DFT results

r2SCAN gives BaCo2GeP in I4mm an ε2 at 0.5 eV excluding the intraband (Drude) term of 31, an ε2 at 0.75 eV excluding the intraband (Drude) term of 24, an ε2 at 1 eV excluding the intraband (Drude) term of 22, an ε2 at 1.25 eV excluding the intraband (Drude) term of 21, an ε2 at 1.5 eV excluding the intraband (Drude) term of 20 and an ε2 at 2 eV excluding the intraband (Drude) term of 12.

r2SCAN gives the La-Ni-Pd compound La3Ni7Pd2 in R-3m an ε2 at 3 eV excluding the intraband (Drude) term of 16 and an ε2 at 5 eV excluding the intraband (Drude) term of 7.6.